compound	space group	theory	remark	result
KCr₃(SO₄)₂(OH)₆	R-3m, no. 166	r²SCAN+U	-	volume of the unit cell (hexagonal axes) 780.8 Å³; number of atoms in the cell 78
TlGdTi₂O₆	Pmc2₁, no. 26	r2SCAN	-	volume of the unit cell (Z = 2) 242.2 Å³; volume per atom 12.11 Å³
MgZn15Ge16As8P24	P1	r²SCANh	-	volume of the unit cell (64 atoms) 1318 Å³; volume per atom 20.59 Å³
Ga₅Al₂P₄Sb₃	R3m, no. 160	r2SCAN	-	volume of the unit cell (hexagonal axes, Z = 3) 1007 Å³
GeSiO₄	R-3m, no. 166	PBE	doubtful	volume of the unit cell (hexagonal axes) 691.5 Å³; number of atoms in the cell 36; volume per atom 19.21 Å³
CsTlPdCl₄	Pmmm, no. 47	r²SCAN+rVV10	-	volume of the unit cell (Z = 1) 229.5 Å³
Sc₃Ga₅	Pnma, no. 62	r2SCAN	-	volume of the unit cell (32 atoms) 577.0 Å³
SmMoO₄Cl	C2/m, no. 12	r2SCAN	-	volume of the unit cell 508.5 Å³; number of formula units Z 4
Na₂SeS	P6₃mc, no. 186	PET-OMat-S (machine-learned potential)	-	volume of the unit cell (8 atoms) 194.7 Å³; volume per atom 24.33 Å³
Li₂ZrS₃	C2/m, no. 12	r²SCAN+D4	-	volume of the unit cell (Z = 4) 427.4 Å³
YbRu₂O₄	P2/m, no. 10	PBEsol	-	volume of the unit cell (14 atoms) 169.1 Å³
ZrMnCoGe	F-43m, no. 216	r²SCAN+rVV10	-	volume of the unit cell (16 atoms) 214.6 Å³
SrPd₂Cu₃	P6/mmm, no. 191	PBEsol	-	volume of the unit cell 98.16 Å³; number of formula units Z 1; volume per atom 16.36 Å³
Ti₄Ta₃VC₈	C2/m, no. 12	PET-OMAD-S (machine-learned potential)	-	volume of the unit cell 324.9 Å³; number of atoms in the cell 32; volume per atom 10.15 Å³
KIn2CSb	P4mm	PBE	-	volume of the unit cell 146.3 Å³; number of atoms in the cell 5; volume per atom 29.26 Å³
Ge₅SiN₈	I-4, no. 82	PET-OMat-S (machine-learned potential)	-	volume of the unit cell (28 atoms) 316.8 Å³
SrAg2Au	I4/mmm	r2SCAN	-	volume of the unit cell 176.2 Å³; number of formula units Z 2; volume per atom 22.03 Å³
B₃N₂As	P3m1, no. 156	r2SCAN	-	volume of the unit cell 49.82 Å³; number of formula units Z 1
AuSi29N40	P1	r2SCAN	-	volume of the unit cell (70 atoms) 736.4 Å³
ZnIn	Pmma, no. 51	PBE	-	volume of the unit cell 87.22 Å³; number of atoms in the cell 4
ScHf₄N₄	I4/m, no. 87	optB88-vdW	-	volume of the unit cell 233.0 Å³; number of formula units Z 2
Ba₂BiAlO₆	P2₁/m, no. 11	r2SCAN	-	volume of the unit cell 352.0 Å³; number of atoms in the cell 20
CaPd₂Zn₂	Fmmm, no. 69	HSEsol	-	volume of the unit cell 368.8 Å³; number of formula units Z 4
Pb₄CdS₄Te	I4/m, no. 87	PBEsol	-	volume of the unit cell (Z = 2) 521.5 Å³